DFT results

Within r2SCAN+SOC, CuHg2AlS4 (space group I-4) (remark: The undoped crystal's own electrons and holes change the coefficient by 10 μV/K or more up to 10¹⁹ per cm³ at 600 K and up to 10²⁰ at 900 K, and the second set's often at heavier doping and lower temperature too. Those values, of which some even have their sign reversed, hang on the gap, and on giving electrons and holes the same relaxation time. r2SCAN usually makes a gap too narrow. HSE06 gives these bands a gap of 1.33 eV) is found to have a undoped Seebeck coefficient (a, 300 K) of -668 μV/K, a undoped Seebeck coefficient (a, 600 K) of -321 μV/K, a undoped Seebeck coefficient (a, 900 K) of -215 μV/K, a undoped Seebeck coefficient (c, 300 K) of -658 μV/K, a undoped Seebeck coefficient (c, 600 K) of -310 μV/K and a undoped Seebeck coefficient (c, 900 K) of -209 μV/K.